Calculated properties

According to hybrid DFT (HSE06), the P 2p3/2 level in ordered In0.25Al0.75P (space group P-43m, #215) has a VBM-referenced binding energy (BE) of 127.40 eV.
According to r²SCAN+SOC, NaMnF4 (space group P21/c) has a MCA constant of 0.44 MJ/m³, a magnetic anisotropy ΔE of 0.21 meV per magnetic atom, an anisotropy field of 1.8 T, a magnetic hardness parameter κ of 1.23, a theoretical (BH)_max of 73 kJ/m³ and a spin part of the magnetisation of 0.60 T.
At the DFT (r2SCAN) level, U2Ba3P2O5 (space group I4/mmm, #139) shows an electron effective mass for density of states calculations of 3.7 m0, an effective density of states in the conduction band at room temperature of 1.8e+20 cm^-3, a CB1–CB2 separation within the CBM spin channel of 0.00 eV, an effective hole mass of 0.70 m0, a hole density-of-states effective mass of 2.7 m0 and an effective density of states at the valence band edge at room temperature of 1.1e+20 cm^-3.
According to DFT (r2SCAN), Ca2Ge2Si (space group C2/m) has a stiffness matrix element C11 of 81.4 GPa, a stiffness matrix element C12 of 31.7 GPa, a stiffness matrix element C13 of 30.0 GPa, a stiffness matrix element C22 of 88.6 GPa, a stiffness matrix element C23 of 37.8 GPa and a stiffness matrix element C33 of 100 GPa.
At the DFT (r2SCAN) level, BaMg2CoGa (space group P4/mmm) shows a stiffness matrix element C11 of 119 GPa, a stiffness matrix element C12 of 1.2 GPa, a stiffness matrix element C13 of 4.8 GPa, a stiffness matrix element C33 of 145 GPa, a stiffness matrix element C44 of 19.7 GPa and a stiffness matrix element C66 of 18.4 GPa.
According to r²SCAN+rVV10, CsAg3ZrSe4 (space group P-43m) has an electron effective mass for density of states calculations of 0.30 m0, an effective density of states in the conduction band at room temperature of 4.1e+18 cm^-3, an energy separation to the next conduction band of 1.30 eV, an effective hole mass of 0.92 m0, a hole density-of-states effective mass of 2.3 m0 and an effective density of states at the valence band edge at room temperature of 8.7e+19 cm^-3.
At the r²SCAN+rVV10+SOC level, the (11-20) surface plane of BiCuSr (space group P-6m2, #187) (thickness t = 9.1 Å) (remark: doubtful: the gap is so narrow that the bands may be crossed or inverted) shows a calculated smallest valence-to-conduction band gap at the same k-point of 0.238 eV.
According to vdW-DF3-opt1, a S atom occupying a F lattice site (2-fold site) in AgPdF4 (space group C2/c, #15) (site fraction 1/16) (remark: doubtful: it includes the strain energy of another functional's geometry) has a substitution energy E_sub of 0.81 eV.